Computed values

Q: What does PBEsol give for Sr₂Pb₂Mg₂P₂BiSb [Cm]?
A: The d_avg (Pb site to first-shell neighbours) is 2.761 angstrom.